rVV10 run on avicennite (Tl₂O₃) finished: cell volume = 1264 Å³, number of formula units Z = 16
r2SCAN+U+rVV10 run on TlFeBr₅ (P1̄) finished: cell volume = 484.1 Å³, number of formula units Z = 2
PET-OMAD-S (machine-learned potential) run on monoclinic Ba₂BiTaO₆ finished: cell volume = 311.4 Å³, number of atoms in the cell = 20, volume per atom = 15.57 Å³
DFT-LDA run on IrS₂ (Pnma) finished: cell volume (Z = 8) = 388.1 Å³, volume per atom = 16.17 Å³
r²SCAN run on LiCa₃YMg₃SeS₇ (Pm) finished: cell volume (Z = 1) = 370.6 Å³
r²SCAN run on SrCa₃Ag₈Al₈ (I4mm) finished: cell volume (40 atoms) = 839.3 Å³
GGA-PBE run on SnSi2O6 (C222) finished: cell volume = 296.2 Å³, number of formula units Z = 2, volume per atom = 16.45 Å³
CHGNet 0.3.0 (machine-learned potential) run on HfGeO₄ (I4₁/a) finished: cell volume (Z = 4) = 253.8 Å³
rVV10 run on Pb₃Zn₂Se₅ (R3m) finished: cell volume (hexagonal axes) = 857.3 Å³, number of atoms in the cell = 30
vdW-DF-cx run on NbFeSb (F4̄3m) finished: cell volume = 205.3 Å³, number of formula units Z = 4
r2SCAN+U run on Rb₂MnF₆ (Fm3̄m) finished: cell volume (Z = 4) = 607.3 Å³
r²SCAN run on In8SnPb (C2/m) finished: cell volume (20 atoms) = 541.0 Å³